Simulation summary

At the r²SCAN level, Mn₂PtNi₆ (#12) (remark: another spin order may be lower) shows a net magnetic moment of 12.07 μB/formula unit.

At the r²SCAN level, RbKHf₆Ti₉C₁₂O₆ (#149) shows a total magnetic moment per formula unit of 0.00 μB.

At the BLYP level, MnCo₂Zn₄ (#166) (remark: another spin order may be lower) shows a total magnetic moment of 4.25 μB per formula unit.

At the r²SCAN level, AgF₂ (#15) shows a total magnetic moment of 0.00 μB/formula unit.

According to r²SCAN, Ir₄B (#59) has a magnetic moment of 0.00 μB per formula unit.

At the r2SCAN+rVV10 level, LiMgScTe₃ (#162) shows a magnetic moment of 0.00 μB per formula unit.

According to GGA-PBEsol, LuMn6Ge4Si2 (P6/mmm) has a net magnetic moment of 10.32 μB per formula unit.

According to r2SCAN+rVV10, MgS₂O₇ (#2) has a magnetic moment per formula unit of 0.00 μB.

According to HSE, WVS₄ (#187) (remark: another spin order may be lower) has a net magnetic moment of 1.00 μB/formula unit.

At the HSE level, VSnO₂ (#166) (remark: other calculations of this phase find no net moment) shows a net magnetic moment of 1.98 μB/formula unit.

At the RPBE level, Fe₂PtCo (#47) (remark: doubtful: it relaxed to a cell whose proportions differ from the given one's by over 8%; another spin order may be lower) shows a total spin moment of 8.05 μB per formula unit.

At the r²SCAN level, Sc₅Hf₃N₈ (#166) shows a net moment of 0.00 μB per formula unit.

According to r²SCAN, ZrTiC₂ (#166) has a magnetic moment of 0.00 μB per formula unit.

At the r²SCAN level, BaSi₄O₉ (#188) shows a magnetic moment of 0.00 μB/formula unit.

According to r²SCAN, Tm6IrPt6Au (R-3) (remark: 4f moments left out) has a magnetic moment of 0.00 μB per formula unit.

According to GGA-PBE, MnFeGe4 (I422) (remark: another spin order may be lower) has a magnetic moment of 2.44 μB per formula unit.